DFT results

With r2SCAN, we obtain for Ca2Pd3Ge [R-3m] a phonon energy at 50% accumulation of the 77 K electrical resistivity of 13 meV.
Calculations on KCm2F8 [C2/m] with r2SCAN yield a magnitude of the Cm spin magnetic moment with spin-orbit coupling of 5.82 Bohr magnetons and a total spin mag. moment incl. SO coupling of 12.63 μB per formula unit.
With HSE06, we obtain for interstitial O in α-Mg2V2O7 [P21/c] a transition level ε(+2/0) measured from the VBM of 1.80 eV, a transition level ε(+2/0) measured down from the CBM of 2.99 eV, a transition level ε(0/-2) measured from the VBM of 3.30 eV and a transition level ε(0/-2) measured down from the CBM of 1.49 eV.
With HSE06, we obtain for CoMnN2 [R3m] a calculated E_g of 0.0 eV.
Calculations on Hf2ZrO3 [P-62m] (temperature: 300) with Boltzmann equation in PET-MAD, on a structure that the potential relaxed and DFT didn't yield a mean ratio of phonon linewidth to phonon frequency at room temperature from the Boltzmann equation with MLIP force constants of 0.34 %, a κ_C/(κ_P + κ_C) at room temperature (phonon BTE, ML potential) of 0.31 %, a relative weight of the four-phonon channel in the scattering of phonons that carry heat, from MLIP-based Boltzmann transport at room temperature of 7.1 % and a phonon MFP at 50% of cumulative κ_L at room temperature from the Boltzmann transport equation with an MLIP of 113.5 nm.
With r2SCAN+rVV10, we obtain for Ba2S5SnZn [Cmc21] a shear modulus of 22.8 GPa, a modulus of elasticity in tension of 58.6 GPa, a Poisson's ratio σ of 0.29, a ρ of 4.53 g/cc, a bulk modulus of 45.2 GPa and an A^U of 0.85.
Calculations on As2Pd3Pt [Cmc21] with r2SCAN yield a total DOS at the Fermi energy calculated with SOC of 0.31 per eV per atom.
Calculations on CoPtSi4 [P4/mmm] (under 9 GPa pressure) with LDA yield a calculated E_g of 0.0 eV.
With r2SCAN+rVV10, we obtain for amorphous gallium-germanium-tellurium-selenium (27 at.% Ga, 5 at.% Ge, 47 at.% Te and 21 at.% Se) (remark: a learned potential made the glass; this method failed its lab check; its conductivities tend to be low) an Allen–Feldman thermal conductivity κ_AF at T = 100 K of 0.129 W/m·K, an Allen–Feldman thermal conductivity κ_AF at T = 150 K of 0.135 W/m·K, an Allen–Feldman thermal conductivity κ_AF at T = 200 K of 0.138 W/m·K, an Allen–Feldman thermal conductivity κ_AF at T = 250 K of 0.139 W/m·K, an Allen–Feldman thermal conductivity κ_AF at T = 400 K of 0.140 W/m·K and an Allen–Feldman thermal conductivity κ_AF at T = 500 K of 0.141 W/m·K.
Calculations on an indium atom occupying a cadmium lattice site in Cd2O17P6 [P21/c] (Δμ at the growth limit of lowest defect ΔH_f) with r2SCAN with HSE06 band edges (remark: By its imaginary polar vibration the perfect crystal would distort at 0 K, and these numbers are for the undistorted form) yield a defect formation energy of the +1 charge state for E_F at the valence band edge of -2.98 eV, a defect formation energy of the 0 charge state for E_F at the valence band edge of 2.06 eV and a defect formation energy of the -1 charge state for E_F at the valence band edge of 6.82 eV.
With r2SCAN+U, we obtain for O3VZn [P-1] an elastic stiffness constant C45 of 7.3 GPa, an elastic stiffness constant C46 of -1.7 GPa and an elastic stiffness constant C56 of -10.0 GPa.
Calculations on the 119Sn Mössbauer spectrum of PbSnGeBr6 [P42nm] with r2SCAN+rVV10 yield a Sn isomer shift relative to CaSnO3 or SnO2 of 4.18 mm/s, an electric quadrupole splitting at the tin nucleus of 0.16 mm/s, a principal EFG component V_zz at the Sn site of -1.84 ×10²¹ V/m² and a η_Q(Sn) of 0.34.
Calculations on the oxygen vacancy in orthorhombic BaNb2O6 [C2221] (8c lattice site at (-0.0, 0.16, 0.61) in reduced coordinates) with r2SCAN with HSE06 band edges (remark: further charges may be stable; The perfect crystal gains by a distortion that a defect or a carrier set off in another calculation, so it is probably unstable at 0 K, and these numbers are for the undistorted form) yield a transition level ε(+2/+1) measured from the VBM of 3.96 eV and a transition level ε(+2/+1) measured down from the CBM of 0.49 eV.
With AM05, we obtain for ordered Ba0.5Sr0.5Mg [P4/mmm] a heat of formation of 0.0 eV/atom.
Calculations on Se19Ti20 [P1] with HSE06 yield a size of the largest magnetic moment inside any titanium atomic sphere of 1.08 Bohr magnetons.
With r2SCAN+rVV10, we obtain for LaSc5Sb6 [C2/m] a DOS at E_F of 0.14 per eV per atom.